Computed values

r2SCAN run on Al5C3N (space group P6_3/mmc, #194) finished: phonon frequency ω of the mode with the highest Raman intensity = 858 cm^-1, strongest Raman peak area as % of total spectral area = 53, absolute Raman efficiency of the dominant peak = 390 ×10⁻⁹ per cm per sr, Raman scattering efficiency dS/dΩ summed over all modes = 750 ×10⁻⁹ per cm per sr, isotropic average of the electronic dielectric tensor = 6.52
r2SCAN run on AuAsO4 (space group C2/c, #15) finished: phonon frequency ω of the mode with the highest Raman intensity = 447 cm^-1, strongest Raman peak area as % of total spectral area = 54, absolute Raman efficiency of the dominant peak = 990 ×10⁻⁹ per cm per sr, Raman scattering efficiency dS/dΩ summed over all modes = 1800 ×10⁻⁹ per cm per sr, isotropic average of the electronic dielectric tensor = 3.97
r2SCAN run on Zn3V2O8 (space group Cmce) finished: phonon frequency ω of the mode with the highest Raman intensity = 860 cm^-1, strongest Raman peak area as % of total spectral area = 53, absolute Raman efficiency of the dominant peak = 980 ×10⁻⁹ per cm per sr, Raman scattering efficiency dS/dΩ summed over all modes = 1900 ×10⁻⁹ per cm per sr, isotropic average of the electronic dielectric tensor = 4.59
r²SCAN+rVV10 and r²SCAN run on Ba4As2S (space group I-42d, #122) finished: phonon frequency ω of the mode with the highest Raman intensity = 116 cm^-1, strongest Raman peak area as % of total spectral area = 39, absolute Raman efficiency of the dominant peak = 1800 ×10⁻⁹ per cm per sr, Raman scattering efficiency dS/dΩ summed over all modes = 4600 ×10⁻⁹ per cm per sr, isotropic average of the electronic dielectric tensor = 7.48